First-principles data

PtNiAl2 intermetallic (No. 119)
functional: hybrid DFT (HSE06)
remark: doubtful: it includes the strain energy of another functional's geometry
energy difference ΔE with respect to the Fm-3m phase: 47.24 meV per atom